Simulation summary

crystal; space group; method; result
K4CdAs2; R-3m; GGA-PBEsol; "volume of the conventional unit cell (hexagonal axes) 787.8 Å³; number of atoms in the cell 21"
VNiGa2; P4/mmm, #123; r²SCAN; "unit cell volume 52.16 Å³; number of formula units Z 1; volume per atom 13.04 Å³"
TaTe4; P4/mcc, #124; r2SCAN+rVV10; unit cell volume (Z = 2) 294.4 Å³
Ba2Pd4Bi3Sb; P-4m2, #115; r2SCAN+rVV10; conventional cell volume (Z = 1) 256.2 Å³
TiNbP2; P-3m1, #164; HISS; "unit cell volume 61.45 Å³; number of atoms in the cell 4"
Y3C4S; Immm, #71; r²SCAN; unit cell volume (16 atoms) 254.1 Å³
ScMgAl2; Fm-3m; r²SCAN; "unit cell volume 300.6 Å³; number of formula units Z 4"
Mg2PI; R3m, #160; SevenNet-l3i5+D3(BJ) (machine-learned potential); unit cell volume (hexagonal axes, 12 atoms) 338.7 Å³
La2AlGe2; C2/c, #15; r2SCAN+rVV10; "unit-cell volume 485.6 Å³; number of formula units Z 4"
Cd2SSe; I-42d, #122; GGA-PBEsol; unit cell volume (16 atoms) 421.5 Å³
GdAlNb2O6; C2/m, #12; r²SCAN; volume of the unit cell (Z = 6) 748.8 Å³
TaRh2Al; I4/mmm; mBEEF; cell volume (Z = 2) 115.3 Å³
Zn4SSe2Te; R3m, #160; GGA-PBEsol; "volume of the unit cell (hexagonal axes, 24 atoms) 449.1 Å³; volume per atom 18.71 Å³"
Ta8Nb2Pd; C2/m, #12; r²SCAN; "unit cell volume 389.4 Å³; number of formula units Z 2"
Cs2HgTe2; I4/mmm; r²SCAN; "cell volume 574.7 Å³; number of atoms in the cell 10"
CsYIn2I6; R3, #146; MACE-MPA-0 (machine-learned potential); "volume of the conventional unit cell (hexagonal axes, 30 atoms) 1592 Å³; volume per atom 53.06 Å³"